First-principles data

[PBE+D3(BJ)] NaCl-type barium telluride, -0.75% uniaxial strain parallel to [110] (remark: doubtful): electron effective mass = 0.37 m_e
[r2SCAN+rVV10] Cs2LiInBi2 (Ibam): electron effective mass = 0.51 m_e
[PBE+D4] CdZn2SSe2 (I-4m2), on the lattice of MgZn2SSe2: electron effective mass = 0.11 m_e
[DFT (r2SCAN)] vacancy-ordered double perovskite cesium hexabromopalladate(IV) (Fm-3m, no. 225): electron effective mass = 0.57 m_e
[rSCAN] tetragonal C2 Si1 Ti1 (P-4m2, no. 115), biaxially strained by +2% in the (110) plane, cell otherwise fixed: electron effective mass = 0.52 m_e
[DFT-PBEsol] rocksalt sodium fluoride (Fm-3m, no. 225): electron effective mass = 0.56 m_e
[DFT-PBEsol] rutile SnO2 (P42/mnm), at 6 GPa: electron effective mass = 0.19 m_e [experiment: SnO2 (P42/mnm) at ambient pressure: electron mass 0.3 m_e (density-of-states)]
[TPSS] tetragonal Ga1 N2 Y1 (P-4m2, no. 115): electron effective mass = 0.20 m_e
[mBJ] antiperovskite potassium auride oxide, biaxially strained by -1.5% in the (001) plane, cell otherwise fixed (remark: doubtful): electron effective mass = 0.51 m_e
[DFT (r2SCAN)] orthorhombic Cs1 Se3 Y1 Zn1 (Cmcm, no. 63): electron effective mass = 0.65 m_e
[DFT-PBEsol] cubic lithium antimonide, biaxially strained by +1.6% in the (001) plane, cell otherwise fixed: electron effective mass = 0.36 m_e
[AM05] zinc-blende ZnSe (F-43m), at 1 GPa: electron effective mass = 0.10 m_e [experiment: ZnSe (F-43m) at ambient pressure: electron mass 0.134 m_e (conduction band edge)]
[DFT-PBE] rutile MgF2 (P42/mnm), +2% uniaxial strain along [001]: electron effective mass = 0.53 m_e
[WC] rocksalt magnesium oxide: electron effective mass = 0.34 m_e
[DFT (r2SCAN)] ilmenite-type magnesium metastannate: electron effective mass = 0.32 m_e
[PW91] NaYSe2 (R-3m): electron effective mass = 0.50 m_e